formula, symmetry, case, method, remark, result, experimental value
GeNbTe₄Ti, Cm, -, r²SCAN+rVV10, -, ΔH_f -0.4 eV atom⁻¹, -
Ga₂O₅Zn₂, R3m, n-type carriers, r²SCAN with spin–orbit coupling, -, max. power factor/τ (T = 300 K) 2.0 ×10¹⁰ W/(m K² s); max. power factor/τ (T = 600 K) 5.4 ×10¹⁰ W/(m K² s); max. power factor/τ (T = 900 K) 9.8 ×10¹⁰ W/(m K² s), -
europium aluminum borate, C2, -, r²SCAN and HSE06, -, frequency of the strongest IR mode 1233 cm-1; I_IR of the strongest band 2584 km/mol; total IR intensity 18484 km/mol; wavenumber of the highest-lying longitudinal polar phonon 1485 cm-1, -
F-43m ZnTe(110)/Ia-3 Y₂O₃(110) stack, -, -, r²SCAN+rVV10, -, work of interfacial separation 0.552 J/m^2; minimum atom–atom distance between film and substrate 1.95 angstrom; interfacial dipole 1.65 eV, -
As₃GeSb₄, R3m, -, r²SCAN, -, density 6.10 g/cm3; cohesive energy of the solid 2.79 eV atom⁻¹; DOS at E_F 0.196 per eV per atom, -
Pt₃S₂Se₄, -, two-dimensional crystal, HSE06, -, calculated energy band gap 2.0 eV, -
Tb2Ni2Sn, Immm, -, r²SCAN, -, ΔH_f -0.6 eV atom⁻¹, -
Ge₂Ir₂Sm, I4/mmm, -, HSE06, -, D(E) averaged from about 0.2 eV below to about 0.2 eV above E_F 0.339 states/eV per atom; spin polarization around the Fermi energy 38.95 %; largest local spin magnetic moment μ_spin 5.812 Bohr magnetons, -
molybdenum monocarbide, Cmcm, in the unit cell of MoB, HISS, -, lowest zone-centre optic mode frequency (negative when imaginary) 146.5 cm-1, -
PtSSe, P3m1, -1% uniaxial deformation along [11-20], r²SCAN+D3(BJ), -, lattice parameter a 3.634 angstrom; cell parameter along the c axis 20.93 angstrom; density 8.549 g/cm3; mean NN distance 2.440 angstrom; shortest S–neighbor distance in the first coordination shell 2.401 angstrom; d_max from S to its first coordination shell 2.420 angstrom, -
ZnBr2, I41/acd, -, r²SCAN, -, ΔH_f -1.0 eV atom⁻¹, formation enthalpy = -328.7 kJ/mol (298 K)
Ba4CoTaO8, Cmmm, -, r²SCAN+U, -, magnitude of the Co spin magnetic moment with spin-orbit coupling 2.96 Bohr magnetons, -
CaNb2O6, Pbcn, "(110) surface, ending in O over O and Nb, from the bulk band edges", r²SCAN, -, conduction band minimum below the vacuum level 3.6 eV, -
Au₂Pd₃Ta, Cmmm, -, r²SCAN, -, Ta 5d electron count per atom (filled states) 3.7; centroid of the occupied Ta 5d PDOS (E_F = 0) -3.76 eV; Pd 4d electron count per atom (filled states) 9.3; centroid of the occupied Pd 4d PDOS (E_F = 0) -3.58 eV; Au 5d electron count per atom (filled states) 9.6; centroid of the occupied Au 5d PDOS (E_F = 0) -5.12 eV, -
LiBa3CeMgCd4As7, R3m, -, r²SCAN, -, energy above the convex hull of competing phases 36 meV/atom, -
Cu₂NiO₄, I4₁/a, -, r²SCAN+U, without LO-TO splitting, highest optical phonon frequency at Γ 687 cm-1, -